Computed values

LiCeBe2H8 (P-3) was studied in r²SCAN, where its cell volume V equals 114.0 Å³ and its number of atoms in the cell equals 12.
TbGeBi (Cmcm, No. 63) was studied in HSEsol, where its cell volume V (12 atoms) equals 297.0 Å³.